* W<sub>2</sub>B in I4/mcm, no. 140, (001) surface plane, a half layer of B termination above 2 W: DFT-r2SCAN γ<sub>surf</sub> 3.18 J/m2
* verbeekite (PdSe<sub>2</sub>), (111) surface plane: DFT-r2SCAN γ<sub>surf</sub> 0.69 J/m2
* Ca2AgGaN in P21/m, (001) surface, 22.1 Å film: N12 (remark: doubtful: it includes the strain energy of another functional's geometry) γ<sub>surf</sub> 0.58 J/m2
* NiPt<sub>2</sub>Co in I4/mmm, no. 139, (100) surface plane, 5.7 Å slab: PET-OMat-S (machine-learned potential) γ<sub>surf</sub> 2.15 J/m2
* Ca<sub>3</sub>SbO in Pm-3m, no. 221, (100) surface plane: DFT-r2SCAN γ<sub>surf</sub> 0.25 J/m2
* NaInS2 in R-3m, (21-34) surface: r2SCAN+rVV10 γ<sub>surf</sub> 0.63 J/m2
* PdTi in P4/mmm, no. 123, (110) surface plane, 21.7 Å slab: rev-vdW-DF2 (remark: doubtful: it includes the strain energy of another functional's geometry) γ<sub>surf</sub> 2.12 J/m2
* AlYLiB<sub>6</sub> in Pmma, no. 51, (211) surface plane: DFT-r2SCAN γ<sub>surf</sub> 1.92 J/m2
* RuZr<sub>3</sub>O in Cmcm, no. 63, (001) surface plane: DFT-r2SCAN γ<sub>surf</sub> 1.74 J/m2
* AgCeSi<sub>2</sub> in Cmcm, no. 63, (001) surface plane, 4.1 Å slab: DFT-HSE06 (remark: doubtful: it includes the strain energy of another functional's geometry) γ<sub>surf</sub> 1.20 J/m2
* CuIr<sub>2</sub>Sr<sub>2</sub>Si<sub>3</sub> in Amm2, no. 38, (010) surface plane, 8.4 Å slab: DFT-r2SCAN γ<sub>surf</sub> 1.32 J/m2
* CuNb2O6 in P-1, (100) surface, 14.6 Å film: r2SCAN+D3(BJ) (remark: not the ground state; doubtful: it includes the strain energy of another functional's geometry) γ<sub>surf</sub> 1.01 J/m2
* Bi8Te3 in R-3m, (01-18) surface: r2SCAN+rVV10 γ<sub>surf</sub> 0.48 J/m2
* Ir<sub>5</sub>Ta in Cmmm, no. 65, (100) surface plane, 5.8 Å slab: r2SCAN+SOC (remark: doubtful: it includes the strain energy of another functional's geometry) γ<sub>surf</sub> 3.40 J/m2
* MoW<sub>5</sub> in P-3m1, no. 164, (11-20) surface plane: r2SCAN+rVV10 γ<sub>surf</sub> 3.84 J/m2
* zinc blende ZnPo, (110) surface plane: r2SCAN+rVV10 γ<sub>surf</sub> 0.36 J/m2
* Fe<sub>6</sub>ScGe<sub>6</sub> in P6/mmm, no. 191, (10-10) surface plane: DFT-r2SCAN γ<sub>surf</sub> 1.38 J/m2
* Al<sub>3</sub>Mn in P-6m2, no. 187, (21-30) surface plane: DFT-r2SCAN γ<sub>surf</sub> 1.37 J/m2
* MnZnMgF<sub>6</sub> in P-31c, no. 163, (10-12) surface plane, 2 F termination above 2 F and MgZn: r2SCAN+U γ<sub>surf</sub> 0.59 J/m2
* body-centered cubic Au, (311) surface plane, 12.2 Å slab: SevenNet-0 (machine-learned potential) γ<sub>surf</sub> 0.63 J/m2 [measured: Au (Fm-3m): mean surface energy = 1.39 J/m² (at the melting point)]
* SbP5 in P21/m, (001) surface, 10.8 Å film: r2SCAN+SOC (remark: doubtful: it includes the strain energy of another functional's geometry) γ<sub>surf</sub> 0.36 J/m2
* CuTlSe in P4/nmm, no. 129, (100) surface plane, a half layer of CuTlSe termination above CuTlSe: r2SCAN+rVV10 γ<sub>surf</sub> 0.35 J/m2
* AlIn<sub>2</sub>As<sub>3</sub> in I-4m2, no. 119, (100) surface plane, AlIn2As3 termination above AlIn2As3: r2SCAN+rVV10 γ<sub>surf</sub> 0.77 J/m2
* Nb<sub>2</sub>C in Pbcn, no. 60, (221) surface plane: DFT-r2SCAN γ<sub>surf</sub> 3.00 J/m2